DFT results

| Crystal | Symmetry | Functional | Remark | RPBE energy barrier for dissociative chemisorption of H2(g) [eV] | Transition-state energy E_TS for dissociative adsorption of H2 with the RPBE functional [eV] | RPBE dissociative adsorption energy of H2 (adjacent fragments) [eV] |
|---|---|---|---|---|---|---|
| orthorhombic HfZrTiSi4SbSe(001) | Amm2 | RPBE | on the second side of (001), next to Se and Zr | 2.18 | 2.18 | 1.90 |